First-principles data

VASP (PBEsol) gives Ta-doped WSe$_2$ (10^20.7 cm⁻³) grown at 1100 °C with an anion share of 0.5 (remark: in holes, at the solubility limit) a base-10 logarithm of the doping limit per cm³ of 21.21.
HSE06 defect energies in mass action gives Cd-doped GaSe (10^18.1 cm⁻³) grown at 700 °C with an anion share of 1 (remark: in holes, at the solubility limit) a base-10 logarithm of the doping limit per cm³ of 15.49.
Our DFT code (r2SCAN) gives diamond (C), doped with 10^19.7 cm⁻³ B, grown at 1700 °C with 10^−1 bar of hydrogen, annealed at 700 °C (remark: hydrogen from H2 or its compound with the anion, whichever gives it the lower chemical potential; in holes, at the solubility limit) a base-10 logarithm of the doping limit per cm³ of 20.28.
Our DFT code (r2SCAN) predicts that P-doped ZnTe (10^19 cm⁻³) grown at 800 °C with an anion share of 0.35 (remark: in holes, at the solubility limit) has a base-10 logarithm of the doping limit per cm³ of 20.07.